Computed values

According to PET-OMat-S (machine-learned potential), BiMnKCl₆ (space group P312) (remark: without LO-TO splitting) has an ω_max(Γ) of 244 cm⁻¹.
At the r2SCAN+rVV10 level, Mg₂CaSb₂ (space group P3̄m1) (remark: without LO-TO splitting) shows an ω_max(Γ) of 253 cm⁻¹.
At the r²SCAN level, Ba4Pt2ZnCuSb4 (space group Imm2) (-2% uniaxial strain along [001]) (remark: without LO-TO splitting) shows an ω_max(Γ) of 192 cm⁻¹.
At the GGA-PBEsol level, CdCu₂SiTe₃Se (space group Cm) (remark: without LO-TO splitting) shows an ω_max(Γ) of 364 cm⁻¹.
According to r²SCAN, D022 Ga₃Nb (+0.8% uniaxial strain along [001]) (remark: without LO-TO splitting) has an ω_max(Γ) of 250 cm⁻¹.
At the MACE-MPA-0 (machine-learned potential) level, PtTa₇ (space group I4/mmm) (remark: without LO-TO splitting) shows an ω_max(Γ) of 155 cm⁻¹.
According to r2SCAN+D3(BJ), Ga₆In₂Se₇S (space group P3m1) (remark: without LO-TO splitting) has an ω_max(Γ) of 319 cm⁻¹.
At the r2SCAN+rVV10 level, Cd₂Hg₂MgSe₅ (space group I4̄m2) (remark: without LO-TO splitting) shows an ω_max(Γ) of 298 cm⁻¹.
According to HSE, AlScO₃ (space group P2₁/m) (remark: without LO-TO splitting) has an ω_max(Γ) of 817 cm⁻¹.
According to SevenNet-0 (machine-learned potential), Cu₄Ag₃Ni (space group P2/m) (remark: without LO-TO splitting) has an ω_max(Γ) of 238 cm⁻¹.
According to r²SCAN, FeOSe (space group P2₁/c) (remark: without LO-TO splitting) has an ω_max(Γ) of 398 cm⁻¹.
According to r²SCAN, HgCuAuSiS₄ (space group I4̄) (remark: without LO-TO splitting) has an ω_max(Γ) of 484 cm⁻¹.